DFT results

USiS [P4/nmm], (100) surface, 3.7 Å film; r²SCAN; E_vac − EF: 4.7 eV
LaMn4Am3O12 [Pm]; HSE06; magnitude of the largest Am magnetic moment within atomic spheres: 5.43 μ_B; magnitude of the largest Mn magnetic moment within atomic spheres: 3.33 μ_B
Sm3Ru2Ge4 [C2/m]; r²SCAN; elastic stiffness constant C46: 11.8 GPa
Cs₂URu₃O₁₂ [R3̄m]; r²SCAN; calculated electronic band gap: 0.0 eV
Mo₂SSe₂Te [Pm], biaxial ε∥ = +2%, (001) plane; HSE06+D3 (remark: without LO-TO splitting); top zone-centre optical mode: 411 cm⁻¹
high-temperature clinoenstatite (MgSiO3) [C2/c], Al on Si's site, in the growth that favours it most; r²SCAN with HSE06 band edges; formation energy at the VBM for charge state +2: 1.92 eV; formation energy at the VBM for charge state 0: 2.16 eV; formation energy at the VBM for charge state -1: 3.79 eV
CsAuSnS₃ [C2/m]; r²SCAN+rVV10; mean atoms-in-molecules (AIM) basin volume for Cs: 39.9 Å^3; mean atoms-in-molecules (AIM) basin volume for Au: 29.4 Å^3; mean atoms-in-molecules (AIM) basin volume for Sn: 17.9 Å^3; mean atoms-in-molecules (AIM) basin volume for S: 31.3 Å^3
CaAl2(CO3)2(OH)4·4H2O [P-1]; r²SCAN+rVV10; electron m* at 10° relative to the a axis: 0.60 m_0; conduction-band effective mass at 11° from the normal to the (001) plane: 0.63 m_0; conduction-band effective mass 4° off the ac-plane normal: 0.95 m_0
Zn₅SeS₄ [I4̄m2], S_Zn, site multiplicity 4, Wyckoff letter e, coordinates 0 0 0.2; HSE06; charge-state transition level (+2/+1) referenced to the VBM: 0.03 eV; charge-state transition level (+2/+1) under the CBM: 3.02 eV; charge-state transition level (+1/0) referenced to the VBM: 0.54 eV; charge-state transition level (+1/0) under the CBM: 2.50 eV; charge-state transition level (0/-1) referenced to the VBM: 1.99 eV; charge-state transition level (0/-1) under the CBM: 1.06 eV
monoclinic chromium trichloride; r²SCAN+D4; formation energy per atom: -1.6 eV/atom; vs observed: formation enthalpy -560 kJ/mol, or -1.45 eV/atom (monoclinic)
LiTlNiF₆ [P4₂nm]; r²SCAN+U; Li-site Vzz: -0.028 ×10²¹ V/m²; asymmetry parameter of the electric field gradient at Li: 0.52; magnitude of e²qQ/h at the Li site: 0.027 MHz; position of the highest-frequency peak in the lithium NQR spectrum: 0.014 MHz; Tl-site Vzz: 11.0 ×10²¹ V/m²; asymmetry parameter of the electric field gradient at Tl: 0.56
Zr₇Mo [P4/mmm]; PBEsol; atomic volume: 21 A^3/atom
tetragonal CHN [I4mm]; HSE06+BSE; ground-state direct-exciton binding energy: 4.711 eV; energy of the first bright exciton: 5.003 eV; real part of the complex refractive index at 589 nm with excitonic effects: 1.597
RaMoN₃ [C2/m]; r²SCAN; Ra-site Vzz: -27.2 ×10²¹ V/m²; asymmetry parameter of the electric field gradient at Ra: 0.50; Mo-site Vzz: -11.3 ×10²¹ V/m²; asymmetry parameter of the electric field gradient at Mo: 0.52; magnitude of e²qQ/h at the Mo site: 6.01 MHz; position of the highest-frequency peak in the molybdenum NQR spectrum: 1.72 MHz
WPd₁₂ [Im3̄]; r²SCAN; lightness in the CIE L*a*b* color space: 81; redness (a*): 0.00; CIELAB b* (+ yellow, − blue): -1; chroma in the CIE L*a*b* colour space: 1
La4PtTe2Se [P2/m]; r²SCAN+rVV10; elastic stiffness constant C44: 36.9 GPa; elastic stiffness constant C55: 38.6 GPa; elastic stiffness constant C66: 23.3 GPa; elastic stiffness constant C15: -12.0 GPa; elastic stiffness constant C25: 17.7 GPa; elastic stiffness constant C35: 0.7 GPa
Fe₄B₆O₁₃ [I4̄2m]; HSE06; calculated smallest direct band-gap energy Eg,dir: 3.60 eV; calculated density: 3.87 g cm⁻³; E_compound − E_competing phases: -32 meV per atom
NaLiPuS3 [P21/m]; r²SCAN; Na-site Vzz: -0.24 ×10²¹ V/m²; asymmetry parameter of the electric field gradient at Na: 0.97; magnitude of e²qQ/h at the Na site: 0.610 MHz; position of the highest-frequency peak in the sodium NQR spectrum: 0.349 MHz; Li-site Vzz: 0.067 ×10²¹ V/m²; asymmetry parameter of the electric field gradient at Li: 0.17
BaSrCu₃O₅ [C2/m], C2/m-ordered, unlike-pair fraction 80%; LDA (remark: doubtful: it includes the strain energy of another functional's geometry); formation energy per atom: -1.8 eV/atom
Ta₂VO₆ [P4₂/mnm]; r²SCAN+U; net spin moment: 0.0 Bohr magnetons per atom
Cs₂NpBr₆ [Fm3̄m]; r²SCAN+rVV10; bulk elastic modulus: 15 GPa
Ti₃Mo₅ [P4/mmm]; SG4; near-Fermi-level density of states (DOS, window half-width ≈ 0.2 eV): 1.047 states/eV per atom
Y3ScSb2 [Immm]; r²SCAN+rVV10; magnitude of e²qQ/h at the Sb site: 23.8 MHz; position of the highest-frequency peak in the antimony NQR spectrum: 7.00 MHz
HfTaF6 [Fm-3m]; r²SCAN (remark: doubtful: a missing or small moment may come from starting with too little spin, or none); calculated density: 5.618 g cm⁻³; a: 8.241 Å; average distance from the Ta site to its 6 nearest neighbors: 2.090 Å
SnVF₅ [Immm], AFM, alternating (001) planes; r²SCAN; atomic volume: 16 A^3/atom
Zr₃Pd₂In₃ [P6̄2m]; r²SCAN; atomic volume: 20 A^3/atom
K₄ZrTe₄ [P4₂/nmc]; r²SCAN+rVV10; one-dimensional rms displacement of K atoms at 0 K: 0.072 Å; one-dimensional rms displacement of Zr atoms at 0 K: 0.043 Å; one-dimensional rms displacement of Te atoms at 0 K: 0.051 Å
ZnO-Ga₂O₃-ZrO₂ glass (17.5 mol% ZrO₂ and 17 mol% Ga₂O₃, balance ZnO); r²SCAN+rVV10 (remark: a learned potential made the glass); specific heat capacity in the harmonic approximation at 100 K: 0.220 J/g·K; specific heat capacity in the harmonic approximation at 150 K: 0.319 J/g·K; specific heat capacity in the harmonic approximation at 200 K: 0.394 J/g·K; specific heat capacity in the harmonic approximation at 250 K: 0.449 J/g·K; specific heat capacity in the harmonic approximation at room temperature: 0.489 J/g·K; specific heat capacity in the harmonic approximation at 400 K: 0.539 J/g·K
Bi₂Te₂Se [P2₁/m]; HSE06 + SOC; intrinsic conductivity per relaxation time σ/τ at room temperature along the least conductive axis: 0.078 ×10¹⁸ per Ω m s; intrinsic conductivity per relaxation time σ/τ at 600 K along the least conductive axis: 0.92 ×10¹⁸ per Ω m s; intrinsic conductivity per relaxation time σ/τ at 900 K along the least conductive axis: 2.3 ×10¹⁸ per Ω m s
Mg₂MnGaN₄ [Pmn2₁]; r²SCAN shifted to the HSE06 gap; n(0): 2.51; optical permittivity ε_opt: 6.32; n at 589 nm: 2.89; long-wavelength Δn: 0.126; birefringence at 589 nm: 0.282; lowest photon energy with direct absorption coefficient α_dir ≥ 1 μm⁻¹: 1.91 eV
alpha-ruthenium tetraphosphide [P2₁/c], at T = 300 K; r²SCAN; a-axis lattice thermal conductivity of a single 100 nm grain: 11 W/(m·K); single-grain lattice thermal conductivity κl (b axis, 100 nm grain): 11 W/(m·K); lattice thermal conductivity along the c axis within a single 100 nm grain: 12 W/(m·K)
GdFe₂AsN [Cmcm]; r²SCAN; (ρλ)_max (worst transport axis): 78.9 ×10⁻¹⁶ Ω m²